First-principles data

With r2SCAN, we obtain for cubic Pd3TlH [Pm-3m] a magnetic moment per formula unit of 0.00 μB.

With WC, we obtain for cubic CeAu2Mg [Fm-3m] (remark: another spin order may be lower) a magnetic moment per formula unit of 0.61 μB.

Calculations on Li2NiTi3O8 [R3] with r2SCAN yield a magnetic moment per formula unit of 0.00 μB.

With PBEsol, we obtain for CrFe5In2 [I4/mmm] (remark: another spin order may be lower) a magnetic moment per formula unit of 10.10 μB.

Calculations on triclinic Li2SO4·H2O [P1] with r2SCAN yield a magnetic moment per formula unit of 0.00 μB.

Calculations on LiAuSn [P63/mmc] with r2SCAN yield a magnetic moment per formula unit of 0.00 μB.

With r2SCAN, we obtain for rhombohedral BaRu2O5 [R3m] (remark: the magnetic order is undecided) a magnetic moment per formula unit of 0.00 μB.

With r2SCAN+rVV10, we obtain for tetragonal Cu5TeS4 [I-4] a magnetic moment per formula unit of 0.00 μB.

With r2SCAN, we obtain for tetragonal ZrCoGeO [P4/nmm] a magnetic moment per formula unit of 0.00 μB.

With r2SCAN, we obtain for hexagonal VCrGaC [P6_3mc] a magnetic moment per formula unit of 0.00 μB.

Calculations on rhombohedral SrSn3 [R-3m] with r2SCAN+rVV10 yield a magnetic moment per formula unit of 0.00 μB.

Calculations on tetragonal Cs2Hg6Te7 [P4_2nm] with r2SCAN+rVV10 yield a magnetic moment per formula unit of 0.00 μB.